First-principles data

Calculations on GaPH₂I₂ in C222₁, #20 with r2SCAN yield an E_f of -0.37 eV per atom.